Calculated properties

hexagonal Ga3IrSr2 (P63/mmc, #194) / r²SCAN / absorption cross section per particle volume (C_abs/V) for a small sphere immersed in water, 400 to 700 nm: 17 μm²/μm³ / absorption cross section per particle volume (C_abs/V) for a small sphere immersed in water, 700 to 1350 nm: 6.5 μm²/μm³
tetragonal AlB2Ru5Ta2 (P4/mbm, #127) / r²SCAN / absorption cross section per particle volume (C_abs/V) for a small sphere immersed in water, 400 to 700 nm: 7.4 μm²/μm³ / absorption cross section per particle volume (C_abs/V) for a small sphere immersed in water, 700 to 1350 nm: 4.0 μm²/μm³
AgBi2PtO6 (R3) / r²SCAN / absorption cross section per particle volume (C_abs/V) for a small sphere immersed in water, 400 to 700 nm: 9.1 μm²/μm³ / absorption cross section per particle volume (C_abs/V) for a small sphere immersed in water, 700 to 1350 nm: 5.3 μm²/μm³
tetragonal Ba2CaIn3Sn4 (P-4m2, #115) / r²SCAN / absorption cross section per particle volume (C_abs/V) for a small sphere immersed in water, 400 to 700 nm: 16 μm²/μm³ / absorption cross section per particle volume (C_abs/V) for a small sphere immersed in water, 700 to 1350 nm: 6.4 μm²/μm³
Sc4PTe2S (P2/m) / r²SCAN / absorption cross section per particle volume (C_abs/V) for a small sphere immersed in water, 400 to 700 nm: 16 μm²/μm³ / absorption cross section per particle volume (C_abs/V) for a small sphere immersed in water, 700 to 1350 nm: 11 μm²/μm³
tetragonal Au3Ga4SiSr2 (P-4m2, #115) / r²SCAN / absorption cross section per particle volume (C_abs/V) for a small sphere immersed in water, 400 to 700 nm: 21 μm²/μm³ / absorption cross section per particle volume (C_abs/V) for a small sphere immersed in water, 700 to 1350 nm: 4.4 μm²/μm³
Zr6Sb2As (Amm2) / r²SCAN / absorption cross section per particle volume (C_abs/V) for a small sphere immersed in water, 400 to 700 nm: 18 μm²/μm³ / absorption cross section per particle volume (C_abs/V) for a small sphere immersed in water, 700 to 1350 nm: 3.7 μm²/μm³
orthorhombic B2Ge2Pt7 (Cmmm, #65) / r²SCAN / absorption cross section per particle volume (C_abs/V) for a small sphere immersed in water, 400 to 700 nm: 14 μm²/μm³ / absorption cross section per particle volume (C_abs/V) for a small sphere immersed in water, 700 to 1350 nm: 4.3 μm²/μm³
Pd2Cu5Zn (Pbam) / r²SCAN / absorption cross section per particle volume (C_abs/V) for a small sphere immersed in water, 400 to 700 nm: 21 μm²/μm³ / absorption cross section per particle volume (C_abs/V) for a small sphere immersed in water, 700 to 1350 nm: 3.2 μm²/μm³
LaPd3Al2 (P6/mmm) / r²SCAN / absorption cross section per particle volume (C_abs/V) for a small sphere immersed in water, 400 to 700 nm: 25 μm²/μm³ / absorption cross section per particle volume (C_abs/V) for a small sphere immersed in water, 700 to 1350 nm: 5.4 μm²/μm³
Zr3GeP (Cmcm) / r²SCAN / absorption cross section per particle volume (C_abs/V) for a small sphere immersed in water, 400 to 700 nm: 15 μm²/μm³ / absorption cross section per particle volume (C_abs/V) for a small sphere immersed in water, 700 to 1350 nm: 5.2 μm²/μm³
tetragonal Ba4Pd2Pt (I-42d, #122) / r²SCAN / absorption cross section per particle volume (C_abs/V) for a small sphere immersed in water, 400 to 700 nm: 18 μm²/μm³ / absorption cross section per particle volume (C_abs/V) for a small sphere immersed in water, 700 to 1350 nm: 8.3 μm²/μm³
Y8SiTe4S3 (R-3m) / r2SCAN+rVV10 / absorption cross section per particle volume (C_abs/V) for a small sphere immersed in water, 400 to 700 nm: 21 μm²/μm³ / absorption cross section per particle volume (C_abs/V) for a small sphere immersed in water, 700 to 1350 nm: 12 μm²/μm³
trigonal Cu2P2Y (P-3m1, #164) / r²SCAN / absorption cross section per particle volume (C_abs/V) for a small sphere immersed in water, 400 to 700 nm: 16 μm²/μm³ / absorption cross section per particle volume (C_abs/V) for a small sphere immersed in water, 700 to 1350 nm: 15 μm²/μm³
SrMnFeP2 (I-4m2) / r²SCAN / absorption cross section per particle volume (C_abs/V) for a small sphere immersed in water, 400 to 700 nm: 16 μm²/μm³ / absorption cross section per particle volume (C_abs/V) for a small sphere immersed in water, 700 to 1350 nm: 4.7 μm²/μm³
tetragonal AgGa2InLa (I-4m2, #119) / r²SCAN / absorption cross section per particle volume (C_abs/V) for a small sphere immersed in water, 400 to 700 nm: 13 μm²/μm³ / absorption cross section per particle volume (C_abs/V) for a small sphere immersed in water, 700 to 1350 nm: 5.2 μm²/μm³
YV2Al20 (Fd-3m) / r²SCAN / absorption cross section per particle volume (C_abs/V) for a small sphere immersed in water, 400 to 700 nm: 10 μm²/μm³ / absorption cross section per particle volume (C_abs/V) for a small sphere immersed in water, 700 to 1350 nm: 2.4 μm²/μm³
tetragonal Al5Y4Zr (P4/mmm, #123) / r²SCAN / absorption cross section per particle volume (C_abs/V) for a small sphere immersed in water, 400 to 700 nm: 13 μm²/μm³ / absorption cross section per particle volume (C_abs/V) for a small sphere immersed in water, 700 to 1350 nm: 3.3 μm²/μm³
orthorhombic Ca5Mg2Ni2 (Cmce, #64) / r²SCAN / absorption cross section per particle volume (C_abs/V) for a small sphere immersed in water, 400 to 700 nm: 31 μm²/μm³ / absorption cross section per particle volume (C_abs/V) for a small sphere immersed in water, 700 to 1350 nm: 6.2 μm²/μm³
tetragonal Ga5Sn4 (I4/mmm, #139) / r²SCAN / absorption cross section per particle volume (C_abs/V) for a small sphere immersed in water, 400 to 700 nm: 3.4 μm²/μm³ / absorption cross section per particle volume (C_abs/V) for a small sphere immersed in water, 700 to 1350 nm: 1.1 μm²/μm³
orthorhombic Pd2PtTi (Cmcm, #63) / r²SCAN / absorption cross section per particle volume (C_abs/V) for a small sphere immersed in water, 400 to 700 nm: 7.7 μm²/μm³ / absorption cross section per particle volume (C_abs/V) for a small sphere immersed in water, 700 to 1350 nm: 2.0 μm²/μm³
hexagonal AuMgZr (P-62m, #189) / r²SCAN / absorption cross section per particle volume (C_abs/V) for a small sphere immersed in water, 400 to 700 nm: 18 μm²/μm³ / absorption cross section per particle volume (C_abs/V) for a small sphere immersed in water, 700 to 1350 nm: 4.9 μm²/μm³
monoclinic Bi2Sn (C2/m, #12) / r2SCAN+rVV10 / absorption cross section per particle volume (C_abs/V) for a small sphere immersed in water, 400 to 700 nm: 2.5 μm²/μm³ / absorption cross section per particle volume (C_abs/V) for a small sphere immersed in water, 700 to 1350 nm: 0.50 μm²/μm³
orthorhombic La5Sb4Te (Immm, #71) / r2SCAN+rVV10 / absorption cross section per particle volume (C_abs/V) for a small sphere immersed in water, 400 to 700 nm: 11 μm²/μm³ / absorption cross section per particle volume (C_abs/V) for a small sphere immersed in water, 700 to 1350 nm: 2.8 μm²/μm³